DFT results

Formula	Space group	Method	Result
rock-salt InN	Fm-3m	SevenNet-l3i5 (machine-learned potential)	cell volume V (8 atoms) 104.5 Å³
LiH2PO4	P2/c	r²SCAN+D4	cell volume V (Z = 2) 150.9 Å³; volume per atom 9.430 Å³
D022 titanium trialuminide	I4/mmm	PET-OMat-S (machine-learned potential)	cell volume V 126.7 Å³; number of atoms in the cell 8
GaAlN2	Cm	PBE	cell volume V 179.1 Å³; number of atoms in the cell 16